## YNiAl4Ga2 in R-3m, #166
HSE06 results
density of states within about 0.2 eV of the Fermi energy: 0.339 states/eV per atom

## Si0.19B0.38C0.43 glass (2.527 g/cm3)
r2SCAN+rVV10 results
remark: a learned potential made the glass
average B Born effective charge Z*: 1.40 e
average C Born effective charge Z*: -2.43 e
average Si Born effective charge Z*: 2.64 e

## IrPd3Pt4 in I4/mmm, #139
r²SCAN results
Im ε_inter at ħω = 0.5 eV: 214
Im ε_inter at ħω = 0.75 eV: 111
Im ε_inter at ħω = 1 eV: 59
Im ε_inter at ħω = 1.25 eV: 40
Im ε_inter at ħω = 1.5 eV: 31
Im ε_inter at ħω = 2 eV: 22

## CmAt2 in R3m, #160
r2SCAN+rVV10 results
N_v at 300 K: 8.1e+18 cm^-3
VB1–VB2 splitting in the spin channel of the VBM: 2.19 eV
energy offset to the valence-band maximum of the other spin channel: 2.50 eV

## MgCoSn in P4/nmm, #129
r²SCAN results
volume: 18.5 Å3/atom

## BaAgInTe3 in P2_1/m, #11
r2SCAN+rVV10 results
formation energy per atom: -0.88 eV/atom

## C2H3KS3 in P21/c, electrons
r2SCAN+SOC results
absolute Seebeck coefficient S(T = 900 K) at doping level N = 1e+18 cm⁻³: -771 μV/K
absolute Seebeck coefficient S(T = 900 K) at doping level N = 1e+19 cm⁻³: -573 μV/K
absolute Seebeck coefficient S(T = 900 K) at doping level N = 1e+20 cm⁻³: -374 μV/K
absolute Seebeck coefficient S(T = 900 K) at doping level N = 1e+21 cm⁻³: -172 μV/K

## Fr2BeTe2 in Ibam
r2SCAN+rVV10 results
electron DOS effective mass: 0.22 m_e
effective conduction band density of states (300 K): 2.6e+18 cm^-3
energy separation to the next conduction band: 0.62 eV
m_h*: 1.5 m_e
m_dh*: 1.9 m_e
N_v at 300 K: 6.6e+19 cm^-3

## Fe2Ir in Cmcm, #63
PBEsol+DMFT results
remark: not the ground state
maximum PM-phase persistent d-shell moment: 0.633 μ_B
largest unscreened (instantaneous) d-shell local moment: 1.976 μ_B
mass enhancement factor: 1.654

## TiVSn4 in I4/mcm
r²SCAN results
single-crystal elastic constant C11: 131 GPa
single-crystal elastic constant C12: 57.9 GPa
single-crystal elastic constant C13: 49.8 GPa
single-crystal elastic constant C33: 141 GPa
single-crystal elastic constant C44: 48.4 GPa
single-crystal elastic constant C66: 53.6 GPa

## CaScGa3 in Cmcm
r²SCAN results
spectral width of the hyperbolic regime: 0.00 eV
average interband ε₂ between 800 and 2500 nm: 24

## (2 1 0)-oriented rocksalt yttrium nitride surface in Fm-3m, #225, YN-terminated, with YN beneath, from the bulk band edges
HSE06 results
surface EA: 2.59 eV

## Mo2Ga5 in P4/mbm, #127
r²SCAN results
real part of the dielectric function at 633 nm: 0.02
imaginary part of the relative permittivity at 633 nm: 21

## MgCdHgTe3 in P3m1, #156
GLLB-SC results
directionally averaged hole effective mass (harmonic mean): 0.160 m_e

## Tc2FeAl3 in Pmmm
r²SCAN results
bulk modulus: 163 GPa

## Ta2NbGe6 in C222, #21
r²SCAN results
Im ε_inter at ħω = 3 eV: 27
Im ε_inter at ħω = 5 eV: 16

## Ta2NbSi6 in C222, #21
r²SCAN results
modulus of rigidity (G): 156 GPa
modulus of elasticity: 368 GPa
Poisson's coefficient ν: 0.18
density ρ: 7.96 g/cm³
modulus of hydrostatic compression: 191 GPa
universal elastic anisotropy (A_U): 0.05

## Sr2WO5 in C2/c
r²SCAN results
remark: has imaginary modes
most negative vibrational frequency of the lattice: -182 1/cm
phonon cut-off frequency ν_max: 881 1/cm

## PrAu2In4 in Pnma
r²SCAN results
Fermi-level DOS including spin-orbit effects: 0.28 per eV per atom

## Cr8InGa in P4/m, +4.5% shear strain between [110] and [001]
AM05 results
density of states within about 0.2 eV of the Fermi energy: 0.314 states/eV per atom
largest local magnetic moment (spin contribution): 1.107 μ_B

## Cs2NpO2F4 in C2/m, #12
r2SCAN+U results
magnetization: 0.064 T

## MgAg2Au2 in C2/m, #12
r²SCAN results
reflectivity at 450 nm: 60 %
reflectivity at 550 nm: 79 %
reflectivity at 633 nm: 86 %
reflectivity at 650 nm: 87 %

## Tl2ReCl6 in Fm-3m, #225
r2SCAN+rVV10 results
mean atomic spin moment of rhenium including its induced spin density: 3 μ_B

## ScIr2Ga in Fm-3m
WC results
density of states within about 0.2 eV of the Fermi energy: 0.109 states/eV per atom

## TaMoC in P4/nmm, #129
r²SCAN results
TCR at 300 K: 0.39 % per K
resistivity ρ at T = 77 K: 5.0 μΩ·cm
electrical resistivity ρ at 300 K of a 8 nm wire oriented along the most favourable of the three axes: 43 μΩ·cm
current-weighted electron mean free path at 300 K: 3.1 nm
Drude scattering time τ at 300 K: 4.0 fs
κ_e (Wiedemann–Franz, 300 K): 22 W/m-K

## Y2NiZnSi2 in Pmm2, #25, under an applied pressure of 10 GPa
PET-OMat-S (machine-learned potential) results
volume: 17.0 Å3/atom

## Cs3Sm3PuS8 in R-3m, #166
HSE06 results
remark: 4f levels left out
computed band gap E_g: 1.96 eV

## NiCr2GeO6 in R3, #146
r2SCAN+U and HSE06 results
remark: signs depend on the cell's orientation
piezoelectric constant e11: -0.11 C/m2
piezoelectric constant e14: 0.07 C/m2
piezoelectric constant e15: -0.35 C/m2
piezoelectric constant e22: -0.19 C/m2
piezoelectric constant e31: -0.34 C/m2
piezoelectric constant e33: -0.22 C/m2

## V2O5 (vanadium pentoxide) in C2/m, #12, conduction electrons
HSE06+SOC results
highest power factor normalised by the relaxation time at 300 K: 9.4 ×10¹⁰ W/(m K² s)
highest power factor normalised by the relaxation time at 600 K: 18 ×10¹⁰ W/(m K² s)
highest power factor normalised by the relaxation time at 900 K: 20 ×10¹⁰ W/(m K² s)

## Tl deposited on SiGe (100)
r2SCAN with HSE06 band edges results
n-type Schottky barrier height: 0.85 eV

## GaAl2Te3 in C2/m, #12
r2SCAN+rVV10 results
bulk modulus: 22 GPa

## TaW3N4 in Cmm2
PBEsol results
lowest q = 0 optical phonon frequency ν_opt (minus sign if imaginary): 84.20 1/cm
dimensionless electron–phonon coupling λ_el-ph: 1.163
mean free path of electrons at 300 K: 2.734 nm